DFT results

Q: What does HSE give for the C_O–C_O center in alpha-alumina (remark: C_O–C_O(-4) may not be converged; a level of C_O–C_O may be missing)?
A: The metastable transition level above valence band (-3/-4) is 5.89 eV and the metastable transition level below conduction band (-3/-4) is 2.22 eV.